DFT results

We ran optB88-vdW on Ta2SiGe (space group Amm2, orthorhombic) (remark: doubtful: it relaxed to a cell whose proportions differ from the given one's by over 8%) and found that its unit cell volume is 131.2 Å³ and its number of formula units Z is 2.
When ZrNbSi2 (space group Pmc21, orthorhombic) is calculated with PET-OMAD-S (machine-learned potential), the unit cell volume is 129.1 Å³, the number of formula units Z is 2 and the volume per atom is 16.13 Å³.
When TaW2Cu (space group Fm-3m, cubic) is calculated with PET-OMat-S (machine-learned potential), the unit cell volume (16 atoms) is 252.2 Å³.
When PrNi2Si2 (space group I4/mmm) is calculated with r²SCAN+rVV10, the unit cell volume is 154.3 Å³, the number of formula units Z is 2 and the volume per atom is 15.43 Å³.
When C2F4 (space group P21/c) is calculated with rev-vdW-DF2, the unit cell volume is 155.2 Å³ and the number of atoms in the cell is 12.
When SnGe2Si3N8 (space group Pm, monoclinic) is calculated with GGA-PBE, the unit cell volume (14 atoms) is 171.1 Å³ and the volume per atom is 12.22 Å³.
We ran r²SCAN+rVV10 on Ga3Se4 (space group Amm2, orthorhombic) and found that its unit cell volume (Z = 4) is 752.9 Å³ and its volume per atom is 26.89 Å³.
We ran r²SCAN on K2Li2NpS4 (space group C2/m, monoclinic) and found that its unit cell volume (Z = 2) is 419.2 Å³.
We ran r²SCAN+rVV10 on AlB3N2As2 (space group Pmm2, orthorhombic) and found that its unit cell volume (Z = 1) is 103.2 Å³.
We ran SevenNet-0 (machine-learned potential) on BeAl2O4 (space group Pnma) and found that its unit cell volume is 234.3 Å³, its number of formula units Z is 4 and its volume per atom is 8.367 Å³.
When TaNbCN (space group P3m1) is calculated with r²SCAN, the unit cell volume is 135.7 Å³ and the number of atoms in the cell is 12.
When bcc Fe is calculated with r²SCAN, the unit cell volume (2 atoms) is 23.55 Å³.
We ran r²SCAN on SrPdIn4 (space group Cmcm) and found that its unit cell volume is 592.3 Å³ and its number of atoms in the cell is 24.
We ran PET-OMat-S (machine-learned potential) on Zn4TeS3 (space group P63mc, hexagonal) and found that its unit cell volume is 357.9 Å³, its number of formula units Z is 2 and its volume per atom is 22.37 Å³.
When ZrSnS4 (space group P-3m1, trigonal) is calculated with r²SCAN+rVV10, the unit cell volume is 137.5 Å³ and the number of atoms in the cell is 6.
We ran GGA-PBEsol on CoCuMo2 (space group P4/mmm, tetragonal) and found that its unit cell volume (Z = 1) is 51.87 Å³ and its volume per atom is 12.97 Å³.
We ran r²SCAN on ScNi4Si3 (space group Cmcm, orthorhombic) and found that its unit cell volume (Z = 20) is 1994 Å³.
We ran PBEsol+D3(BJ) on RbZnInBr6 (space group P312, trigonal) and found that its unit cell volume (9 atoms) is 288.6 Å³ and its volume per atom is 32.07 Å³.
When HfAu2Ga (space group P4/mmm) is calculated with r²SCAN-L, the unit cell volume (Z = 1) is 73.76 Å³.
When C22H8NiO6S12 (space group P21/c, monoclinic) is calculated with rVV10, the unit cell volume (Z = 2) is 1382 Å³.
We ran r²SCAN on YRuPO (space group P4/nmm, tetragonal) and found that its unit cell volume is 124.7 Å³ and its number of atoms in the cell is 8.
When Zn2Pt3Si (space group R-3m) is calculated with PET-OMAD-S (machine-learned potential), the unit cell volume (hexagonal axes) is 273.4 Å³ and the number of atoms in the cell is 18.
When In2TeSe (space group R3m) is calculated with PBE+D3(BJ), the unit cell volume (hexagonal axes) is 385.3 Å³, the number of atoms in the cell is 12 and the volume per atom is 32.11 Å³.
We ran rev-vdW-DF2 on ordered Cd0.5Zn0.5O (space group P4/mmm, tetragonal) and found that its unit cell volume (4 atoms) is 49.10 Å³.